Computed values

trigonal Ga3Sr3SbSi2O14 [P321] / DFT-r2SCAN / average vibrational frequency of the strontium atoms 132 cm⁻¹ / average vibrational frequency of the gallium atoms 252 cm⁻¹ / average vibrational frequency of the antimony atoms 246 cm⁻¹ / average vibrational frequency of the silicon atoms 589 cm⁻¹ / average vibrational frequency of the oxygen atoms 476 cm⁻¹
monoclinic IrSb3S6 [P2_1/m] / r2SCAN+rVV10 / m*_DOS (electrons) 1.9 m₀ / effective density of states at the conduction band edge at 300 K 6.8e+19 per cm³ / energy distance from the lowest conduction band to the next 0.00 eV / hole effective mass 0.96 m₀ / DOS effective mass m*_DOS (holes) 1.5 m₀ / effective DOS Nv (T = 300 K) 4.5e+19 per cm³
rhombohedral SnIn2PbO6 [R-3], at 1.5 GPa / TM / CBM effective mass 0.29 m₀
tetragonal Ag5LaF8 [I-4m2] / r2SCAN+SOC (remark: The undoped crystal's own electrons and holes change the coefficient by 10 μV/K or more up to 10¹⁹ per cm³ at 900 K, and the second set's often at heavier doping and lower temperature too. Those values hang on the gap, and on giving electrons and holes the same relaxation time. r2SCAN usually makes a gap too narrow. HSE06 gives these bands a gap of 2.62 eV; The holes are so heavy that they may hop rather than move in bands, which the calculation assumes) / 900 K thermoelectric power (TEP) without doping -665 μV K⁻¹
tetragonal SrSe3 [P-42_1m] / r2SCAN+rVV10 / electric field gradient Vzz at Sr -1.17 ×10²¹ V/m² / asymmetry parameter of the electric field gradient at Sr 0.00 / magnitude of the Sr quadrupole coupling constant 8.60 MHz / Sr NQR frequency ν_NQR (highest line) 1.43 MHz
monoclinic C12H15NO5 [P2_1] / r2SCAN+rVV10 / energy above the convex hull 228 meV/atom / cohesion energy 4.76 eV per atom / D_calc 1.55 g/cm^3
tetragonal MnZnO2 [I-42d] / r2SCAN+U and HSE06 / largest squared electromechanical coupling factor for thickness-shear vibration 13.1 % / maximum effective transverse piezoelectric coefficient e31,f 0.88 C/m² / energy harvesting figure of merit in the optimum orientation 9.9 GPa
EuZn2 [Imma] / DFT-r2SCAN / elastic stiffness C11 101 GPa / elastic stiffness C12 20.9 GPa / elastic stiffness C13 35.4 GPa / elastic stiffness C22 80.9 GPa / elastic stiffness C23 36.1 GPa / elastic stiffness C33 62.1 GPa
orthorhombic TlNaSiO4 [Pnma] / DFT-HSE06 / calculated Eg 2.90 eV
orthorhombic TiAg2BaS4 [I222] / DFT-r2SCAN / Tr(ε∞)/3 7.19
Tl2Sb2OF10 [P2/c] / DFT-r2SCAN / energy above the convex hull 0.0 meV/atom / cohesion energy 3.76 eV per atom / D_calc 5.89 g/cm^3 / spin-orbit-corrected formation energy per atom -2.333 eV per atom
Co-1212 (CoCu2YSr2O7) / r2SCAN+U / shear modulus μ 62.9 GPa / Young's modulus E 162 GPa / ν 0.29 / D_calc 5.59 g/cm^3 / B 126 GPa / universal anisotropy index A^U 0.25
trigonal Au2Pt4Se3S3 [P3m1] / DFT (LDA) / DOS within ~0.4 eV of EF 0.325 states/eV per atom
tetragonal BeCd4Se5 [I-4] / r2SCAN and r2SCAN+rVV10 / ordinary refractive index 2.520 / refractive index for light polarized along the c axis 2.531
orthorhombic ZnBa2Si3 [Fmmm] / DFT-r2SCAN / interband ε2 at 3 eV 12 / interband ε2 at 5 eV 8.6
orthorhombic In2BiTe3 [Immm] / r2SCAN+rVV10 / plasma frequency 4.30 eV / rms electron group velocity at EF 6.76 ×10⁵ m/s / ρ0 × λ 19.9 ×10⁻¹⁶ Ω m² / minimum plasma energy ħω_p 3.95 eV / largest principal plasma frequency 4.78 eV / resistivity–mean free path product along the best axis 17.0 ×10⁻¹⁶ Ω m²
CsTbBeSe3 [Cmcm] / r2SCAN+rVV10 / ΔE(VB1–VB2) 0.00 eV
Ni3Pt4Ga2 [C2/m] / DFT-r2SCAN / total spin magnetic moment with spin-orbit coupling 1.91 μB per formula unit
YbIrIn5 [P4/mmm] / DFT-r2SCAN / DOS within ~0.2 eV of EF 0.345 states/eV per atom
tetragonal Ir3Ni [I4/mmm] / DFT-r2SCAN / (ρλ)_max (worst transport axis) 11.8 ×10⁻¹⁶ Ω m² / transport spin polarization Pt -40 %
orthorhombic Mn2LaSi3 [Cmcm] / DFT-r2SCAN / shortest Mn–Si bond length 2.39 Å / shortest La–Si bond length 3.14 Å
monoclinic Bi7O5F11 [C2], free carriers (electrons) / r2SCAN+SOC / thermopower S with 1e+18 carriers/cm³ at 600 K -698 μV K⁻¹ / thermopower S with 1e+19 carriers/cm³ at 600 K -500 μV K⁻¹ / thermopower S with 1e+20 carriers/cm³ at 600 K -304 μV K⁻¹ / thermopower S with 1e+21 carriers/cm³ at 600 K -122 μV K⁻¹
Si0.55B0.45O0.944N0.554 glass / r2SCAN+rVV10 (remark: a learned potential made the glass) / cv (harmonic, 100 K) 0.237 kJ/(kg K) / cv (harmonic, 150 K) 0.393 kJ/(kg K) / cv (harmonic, 200 K) 0.534 kJ/(kg K) / cv (harmonic, 250 K) 0.660 kJ/(kg K) / cv (harmonic, 300 K) 0.769 kJ/(kg K) / cv (harmonic, 400 K) 0.942 kJ/(kg K)
orthorhombic V2Ag2O7 [Fdd2] / r2SCAN shifted to the HSE06 gap / long-wavelength refractive index 2.54 / electronic contribution to the dielectric constant 6.46 / real part of the complex refractive index at 589 nm 4.03 / long-wavelength birefringence 0.270 / birefringence at 589 nm 0.734 / direct absorption onset at α = 1 μm⁻¹ 1.93 eV
orthorhombic Rb2RuO4 (rubidium ruthenate) [Pnma] / r2SCAN and HSE06 (remark: has imaginary modes) / electronic contribution to the dielectric constant 2.77 / ionic permittivity 6.75 / refractive index 1.67 / birefringence 0.032 / optical reflectivity at photon energies below Eg 0.062 / clamped-ion polarisability 12.3 Å³ per formula unit
H-terminated diamond (111) contacted by VIr3 / r2SCAN with HSE06 band edges (remark: this method failed its lab check) / n-SBH 4.55 eV / p-SBH 0.74 eV
tetragonal NdSb2O4Cl [P4/mmm] / DFT-PBEsol / vt (polycrystal) 2.535 km s⁻¹ / Debye temperature derived from elastic moduli 336.5 K
triclinic BaFe2P4O14 [P-1] / r2SCAN+U and HSE06 / electronic contribution to the dielectric constant 2.88 / ionic permittivity 5.53 / refractive index 1.70 / birefringence 0.041 / optical reflectivity at photon energies below Eg 0.067 / clamped-ion polarisability 26.1 Å³ per formula unit
SnO2 [P42/mnm], F migration by the interstitial mechanism, rutile, charge +1 / DFT-r2SCAN / migration barrier along [1 1 0] 1.61 eV / three-dimensional diffusion barrier (upper limit) 2.02 eV
PdSe6I2, Se-site As (site 2 of 3) in a sheet, on 1 of 24 sublattice sites / HSE06+D3(BJ) / E_vac − E_VBM 6.20 eV
ZrB2 on 6H-SiC(000-1) / r2SCAN with HSE06 band edges (remark: this method failed its lab check) / n-SBH 0.33 eV / p-SBH 2.58 eV
Sc4Pd2ZnGa [R-3m] / DFT-r2SCAN / shear modulus μ 39.7 GPa / Young's modulus E 105 GPa / ν 0.33 / D_calc 5.99 g/cm^3 / B 102 GPa / universal anisotropy index A^U 0.61